First-principles data

Ba3ZrSn2O9 (space group P-3m1)
functional: HSE06 hybrid DFT
computed least direct gap: 4.75 eV
computed band gap with spin-orbit coupling: 4.47 eV
computed least direct gap with spin-orbit coupling: 4.75 eV